Calculated properties

Compound	Space group	Functional	Remark	E$_{mix}$ (ref. Zr$_2$Ge and Ti$_2$Ge, both I4/mcm) [meV atom⁻¹]
ordered Zr$_{1.5}$Ti$_{0.5}$Ge	Fmm2, No. 42	rMS-RPBEl	doubtful: it includes the strain energy of another functional's geometry	28.74